Simulation summary

Task: estimate the r2SCAN result for Ti8Se3 [C2/m].
Answer: stiffness matrix element C11 211 GPa, stiffness matrix element C12 87.3 GPa, stiffness matrix element C13 73.4 GPa, stiffness matrix element C22 197 GPa, stiffness matrix element C23 92.2 GPa and stiffness matrix element C33 205 GPa

Q: What does r2SCAN give for Eu5Cr2O12 [C2/m]?
A: The per-atom electron population of the occupied Eu(5d) states is 1.1, the mean energy of the filled europium 5d states measured from the Fermi level is -3.24 eV, the per-atom electron population of the occupied Eu(4f) states is 6.2, the mean energy of the filled europium 4f states measured from the Fermi level is -1.10 eV, the per-atom electron population of the occupied Cr(3d) states is 3.9 and the mean energy of the filled chromium 3d states measured from the Fermi level is -3.73 eV.

Task: estimate the r2SCAN result for HfSn [P213].
Answer: color coordinate L* 72, redness (a*) 2, b* value 2 and chroma in the CIE L*a*b* colour space 3

Task: estimate the r2SCAN result for Y5Sn2Si2 [Cmce].
Answer: resistivity × MFP, worst axis 76.7 ×10⁻¹⁶ Ω m²

Q: What does r2SCAN give for Sc3GaS2 [Immm]?
A: The color coordinate L* is 73, the redness (a*) is 0.00, the b* value is 4 and the chroma in the CIE L*a*b* colour space is 4.

Q: What does r2SCAN+rVV10 with HSE06 band edges give for a fluorine-for-selenium substitution in TlSbP2Se6 [P21] (site 2a at 0.09 0.7 0.23)?
A: The ε(1+/1-) − Ev is 1.10 eV and the Ec − ε(1+/1-) is 0.98 eV.

Q: What does r2SCAN give for Ca4InSi [C2/c]?
A: The color coordinate L* is 78, the redness (a*) is 2, the b* value is 10 and the chroma in the CIE L*a*b* colour space is 10.

Q: What does r2SCAN give for a neutral calcium vacancy defect in rankinite (Ca3Si2O7) (site 4e at 0.29 0.56 0.01, Ca-rich)?
A: The energy of formation is 10.35 eV.

Task: estimate the PBEsol result for CdZn2SSe2 [I-4m2].
Answer: lowest zone-center optical phonon frequency (negative if imaginary) 47.11 cm-1

Q: What does r2SCAN+rVV10 with HSE06 band edges give for a silicon vacancy defect in SiS2 [P21/c] (remark: further charges may be stable)?
A: The ε(2+/0) − Ev is 0.80 eV, the Ec − ε(2+/0) is 3.28 eV, the ε(0/2-) − Ev is 2.56 eV and the Ec − ε(0/2-) is 1.52 eV.

Task: estimate the r2SCAN+SOC result for C5H7NO3 [Fdd2].
Answer: magnitude of the valence-band spin splitting 0.00 meV and SOC-induced conduction-band spin splitting 0.00 meV

Q: What does r2SCAN give for Mn4FeNi15 [P4/mmm]?
A: The resistivity × MFP, worst axis is 12.1 ×10⁻¹⁶ Ω m² and the transport spin polarization Pt is 62 %.

Q: What does r2SCAN+rVV10 give for ReTe2 [P-1]?
A: The net magnetic moment μ is 0.00 μB/atom.

Task: estimate the HSE06+SOC result for In0.25Al0.75As0.625P0.375/InP on InP(001).
Answer: barrier height for holes going from In0.25Al0.75As0.625P0.375 to InP 0.083 eV, calculated Eg(In0.25Al0.75As0.625P0.375) 1.646 eV and calculated Eg(InP) 1.384 eV

Task: estimate the r2SCAN+rVV10 result for Ca2SnSe4 [Pnma].
Answer: volume 30.0 A^3/atom

Q: What does r2SCAN+rVV10 give for NH4CaBr3 [Pnma]?
A: The distance to the convex hull is 0.0 meV per atom, the cohesive energy Ec is 3.48 eV/atom and the crystal density is 3.06 g/cc.